## Pt7Sb (space group Fm-3m)
PBEsol + SOC results
resistivity rise at 300 K: 0.34 % per K
resistivity at 77 K: 11 μΩ cm
resistivity of 8nm wire along best of three axes at 300 K: 65 μΩ cm
current weighted mean free path at 300 K: 3.2 nm
Drude lifetime at 300 K: 9.1 fs
electronic thermal conductivity by Wiedemann Franz at 300 K: 14 W/(m K)

## HfGe (space group Fm-3m, no. 225)
PBEsol + SOC results
resistivity rise at 300 K: 0.36 % per K
resistivity at 77 K: 8.5 μΩ cm
resistivity of 8nm wire along best of three axes at 300 K: 100 μΩ cm
current weighted mean free path at 300 K: 13 nm
Drude lifetime at 300 K: 24 fs
electronic thermal conductivity by Wiedemann Franz at 300 K: 15 W/(m K)

## TaW (space group Fd-3m, no. 227)
DFT (r2SCAN) results
resistivity rise at 300 K: 0.36 % per K
resistivity at 77 K: 1.1 μΩ cm
resistivity of 8nm wire along best of three axes at 300 K: 16 μΩ cm
current weighted mean free path at 300 K: 10 nm
Drude lifetime at 300 K: 11 fs
electronic thermal conductivity by Wiedemann Franz at 300 K: 100 W/(m K)

## LaRuRhGa2 (space group I-4m2, no. 119)
DFT (r2SCAN) results
resistivity rise at 300 K: 0.35 % per K
resistivity at 77 K: 10 μΩ cm
resistivity of 8nm wire along best of three axes at 300 K: 79 μΩ cm
current weighted mean free path at 300 K: 8.3 nm
Drude lifetime at 300 K: 15 fs
electronic thermal conductivity by Wiedemann Franz at 300 K: 14 W/(m K)

## V2WMo2 (space group R-3m, no. 166)
PBEsol + SOC results
resistivity rise at 300 K: 0.39 % per K
resistivity at 77 K: 0.66 μΩ cm
resistivity of 8nm wire along best of three axes at 300 K: 16 μΩ cm
current weighted mean free path at 300 K: 13 nm
Drude lifetime at 300 K: 19 fs
electronic thermal conductivity by Wiedemann Franz at 300 K: 110 W/(m K)

## LaMg6Zn6 (space group Immm, no. 71)
DFT (r2SCAN) results
resistivity rise at 300 K: 0.36 % per K
resistivity at 77 K: 2.1 μΩ cm
resistivity of 8nm wire along best of three axes at 300 K: 15 μΩ cm
current weighted mean free path at 300 K: 16 nm
Drude lifetime at 300 K: 17 fs
electronic thermal conductivity by Wiedemann Franz at 300 K: 59 W/(m K)